First-principles data

DFT-r2SCAN predicts that orthorhombic yttrium cobalt arsenide Y₆CoAs₂ [Imm2, No. 44] has an As 4p orbital occupancy per atom of 4.0 and an occupied As 4p band centre relative to EF of -3.32 eV.